Simulation summary

LaPdAl$_5$ (P4/mmm) was studied in LDA+U, where its volume of the unit cell equals 132.1 Å³ and its number of atoms in the cell equals 7. CaAl$_2$Ge$_2$ (P$\bar{3}$m1) was studied in PBE+D3(BJ), where its cell volume V equals 105.2 Å³, its number of atoms in the cell equals 5 and its volume per atom equals 21.04 Å³.